{"formula": "CuRh2Y2", "sg": "Immm", "xc": "DFT-r2SCAN", "E_hull [meV atom⁻¹]": 27, "E_coh per atom [eV per atom]": 5.28, "DOS(EF) [per eV per atom]": 0.52, "bare electronic specific heat coefficient γ [mJ/(mol K²)]": 6.15, "density [g/cm³]": 7.71}
{"formula": "La2MnPd4Ge3", "sg": "P-4m2", "xc": "DFT-r2SCAN", "E_hull [meV atom⁻¹]": 40, "E_coh per atom [eV per atom]": 4.74, "DOS(EF) [per eV per atom]": 0.46, "bare electronic specific heat coefficient γ [mJ/(mol K²)]": 10.7, "density [g/cm³]": 8.29}
{"formula": "Ca2Bi", "sg": "P4/nmm", "xc": "r²SCAN+rVV10", "E_hull [meV atom⁻¹]": 56, "E_coh per atom [eV per atom]": 3.21, "DOS(EF) [per eV per atom]": 0.11, "bare electronic specific heat coefficient γ [mJ/(mol K²)]": 0.81, "density [g/cm³]": 4.95, "DFT+SOC formation energy [eV per atom]": -0.858}
{"formula": "VNiAs", "sg": "P-62m", "xc": "DFT-r2SCAN", "E_hull [meV atom⁻¹]": 11, "E_coh per atom [eV per atom]": 4.56, "DOS(EF) [per eV per atom]": 0.80, "bare electronic specific heat coefficient γ [mJ/(mol K²)]": 5.70, "density [g/cm³]": 7.71}
{"formula": "Al3TiY2", "sg": "R-3m", "xc": "DFT-r2SCAN", "E_hull [meV atom⁻¹]": 0.0, "E_coh per atom [eV per atom]": 4.44, "DOS(EF) [per eV per atom]": 0.30, "bare electronic specific heat coefficient γ [mJ/(mol K²)]": 4.26, "density [g/cm³]": 4.05}
{"formula": "Sn2Sr3N2", "sg": "I4/mmm", "xc": "DFT-r2SCAN", "E_hull [meV atom⁻¹]": 28, "E_coh per atom [eV per atom]": 3.78, "DOS(EF) [per eV per atom]": 0.32, "bare electronic specific heat coefficient γ [mJ/(mol K²)]": 5.32, "density [g/cm³]": 5.28, "DFT+SOC formation energy [eV per atom]": -0.708}
{"formula": "Mn3CuO8", "sg": "R-3m", "xc": "r²SCAN+U+rVV10", "E_hull [meV atom⁻¹]": 149, "DOS(EF) [per eV per atom]": 0.15, "bare electronic specific heat coefficient γ [mJ/(mol K²)]": 4.2, "density [g/cm³]": 4.76}
{"formula": "IrBa6P", "sg": "P-31m", "xc": "r²SCAN+rVV10", "E_hull [meV atom⁻¹]": 107, "E_coh per atom [eV per atom]": 3.47, "DOS(EF) [per eV per atom]": 0.74, "bare electronic specific heat coefficient γ [mJ/(mol K²)]": 13.84, "density [g/cm³]": 4.12, "DFT+SOC formation energy [eV per atom]": -0.392}
{"formula": "DyAsSe", "sg": "Pnma", "xc": "DFT-r2SCAN", "E_hull [meV atom⁻¹]": 0.0, "DOS(EF) [per eV per atom]": 0.005, "bare electronic specific heat coefficient γ [mJ/(mol K²)]": 0.033, "density [g/cm³]": 7.88}
{"formula": "Sn6RhLa2", "sg": "Amm2", "xc": "DFT-r2SCAN", "E_hull [meV atom⁻¹]": 30, "E_coh per atom [eV per atom]": 4.27, "DOS(EF) [per eV per atom]": 0.44, "bare electronic specific heat coefficient γ [mJ/(mol K²)]": 9.36, "density [g/cm³]": 7.36, "DFT+SOC formation energy [eV per atom]": -0.622}
{"formula": "Zr5Mn4Au", "sg": "P4/mmm", "xc": "DFT-r2SCAN", "E_hull [meV atom⁻¹]": 121, "E_coh per atom [eV per atom]": 4.61, "DOS(EF) [per eV per atom]": 0.73, "bare electronic specific heat coefficient γ [mJ/(mol K²)]": 17.2, "density [g/cm³]": 7.57, "DFT+SOC formation energy [eV per atom]": -0.138}
{"formula": "CuMoHf", "sg": "P4/nmm", "xc": "DFT-r2SCAN", "E_hull [meV atom⁻¹]": 17, "E_coh per atom [eV per atom]": 5.45, "DOS(EF) [per eV per atom]": 0.42, "bare electronic specific heat coefficient γ [mJ/(mol K²)]": 3.00, "density [g/cm³]": 11.61, "DFT+SOC formation energy [eV per atom]": -0.160}